Compound	Space group	Method	Volume of the conventional unit cell (6 atoms) [Å³]	Volume per atom [Å³]
hexagonal AuCu<sub>3</sub>InBi	P-6m2	GGA-PBE	112.8	18.80